formula  symmetry  case  functional  conduction-band effective mass [m_0]
tetragonal ordered Si0.5Ge0.5S2  I-4  -3% biaxial strain in the (100) plane, other dimensions held  MS1  0.85